Simulation summary

We ran r2SCAN+U on Ba2Co2PaO6 in R-3m and found that its largest spin moment within a sphere is 2.15 μB.

When Tl₂PuSe₃ in C2/m is calculated with r2SCAN+rVV10, the largest spin moment within a sphere is 4.29 μB.

When K3Sc2VSe6 in C2/m is calculated with r2SCAN+rVV10, the largest spin moment within a sphere is 1.86 μB.

When Ca₂FeAlAsO₃ in P4/nmm is calculated with r²SCAN, the largest spin moment within a sphere is 2.76 μB.